DFT results

* monoclinic BiMgTaO₅ [No. 14]: DFT (r2SCAN) size of the Mg NMR quadrupolar coupling C_Q 4.36 MHz, maximum magnesium nuclear quadrupole resonance (NQR) frequency 1.18 MHz, tantalum electric field gradient (V_zz) 19.5 ×10²¹ V/m², EFG asymmetry parameter η at the Ta site 0.19, size of the Ta NMR quadrupolar coupling C_Q 1491 MHz, maximum tantalum nuclear quadrupole resonance (NQR) frequency 318 MHz
* BaSr2ZrO5 [Immm]: DFT (r2SCAN) size of the Sr NMR quadrupolar coupling C_Q 54.6 MHz, maximum strontium nuclear quadrupole resonance (NQR) frequency 8.57 MHz, zirconium electric field gradient (V_zz) 5.09 ×10²¹ V/m², EFG asymmetry parameter η at the Zr site 0.93, size of the Zr NMR quadrupolar coupling C_Q 21.7 MHz, maximum zirconium nuclear quadrupole resonance (NQR) frequency 5.79 MHz
* rhombohedral GaS [No. 166]: r2SCAN+rVV10 size of the S NMR quadrupolar coupling C_Q 10.2 MHz, maximum sulfur nuclear quadrupole resonance (NQR) frequency 5.08 MHz
* CoGeTe [Pbca]: DFT (r2SCAN) size of the Ge NMR quadrupolar coupling C_Q 97.7 MHz, maximum germanium nuclear quadrupole resonance (NQR) frequency 16.2 MHz, tellurium electric field gradient (V_zz) 8.74 ×10²¹ V/m², EFG asymmetry parameter η at the Te site 0.85
* tetragonal ErCo₂Ge₂ [No. 139]: DFT (r2SCAN) size of the Ge NMR quadrupolar coupling C_Q 35.3 MHz, maximum germanium nuclear quadrupole resonance (NQR) frequency 5.87 MHz
* tetragonal Pt₆CuIn [No. 123]: DFT (r2SCAN) size of the In NMR quadrupolar coupling C_Q 6.87 MHz, maximum indium nuclear quadrupole resonance (NQR) frequency 1.15 MHz
* rhombohedral NaTl₂AsI₆ [No. 146]: r2SCAN+rVV10 size of the As NMR quadrupolar coupling C_Q 3.79 MHz, maximum arsenic nuclear quadrupole resonance (NQR) frequency 1.90 MHz
* orthorhombic SrLaPd₂In₄ [No. 38]: DFT (r2SCAN) size of the La NMR quadrupolar coupling C_Q 49.7 MHz, maximum lanthanum nuclear quadrupole resonance (NQR) frequency 10.6 MHz